WMo2CoRu (Fmm2)
functional: DFT-HSE06
cell volume (Z = 4): 282.1 Å³

K2Hf4Zr2C3O6 (No. 12)
functional: DFT-r2SCAN
unit cell volume (Z = 2): 491.6 Å³

MoAs2 (No. 36)
functional: DFT-r2SCAN
unit-cell volume: 205.0 Å³
number of atoms in the cell: 12

Ca3Ga9Ge2 (Immm)
functional: DFT-r2SCAN
conventional cell volume (Z = 2): 560.0 Å³

ScAg3Zn8 (No. 156)
functional: HSE03
unit cell volume: 193.3 Å³
number of atoms in the cell: 12

chalcopyrite ZnGeAs2 (No. 122)
functional: DFT-HSE06
cell volume (16 atoms): 364.3 Å³

ordered Na2Al0.5In0.5I3 (No. 12)
functional: AM05
unit cell volume: 862.3 Å³
number of atoms in the cell: 24
volume per atom: 35.93 Å³

TaFePt6 (No. 123)
functional: DFT-r2SCAN
unit cell volume: 121.7 Å³
number of atoms in the cell: 8
volume per atom: 15.21 Å³

Sr2IrGe (No. 160)
functional: optB88-vdW
volume of the unit cell (hexagonal axes, 12 atoms): 393.7 Å³
volume per atom: 32.81 Å³

Pt7Pd (No. 225)
functional: DFT-r2SCAN
cell volume: 487.2 Å³
number of atoms in the cell: 32

thortveitite-type Sc2Ge2O7 (No. 12)
functional: DFT-r2SCAN
cell volume V (22 atoms): 274.8 Å³

HfPtSi (Pnma)
functional: DFT-HSE06
unit cell volume: 191.9 Å³
number of atoms in the cell: 12

TaNi2Te2 (No. 62)
functional: r2SCAN+rVV10
unit cell volume (Z = 4): 395.4 Å³

Y2PdAg (Amm2)
functional: DFT-HSE06
unit cell volume: 189.6 Å³
number of atoms in the cell: 8

NiAl2 (No. 225)
functional: r2SCAN+rVV10
unit-cell volume: 178.4 Å³
number of atoms in the cell: 12

Zn5Al (No. 12)
functional: DFT-r2SCAN
volume of the unit cell: 176.0 Å³
number of atoms in the cell: 12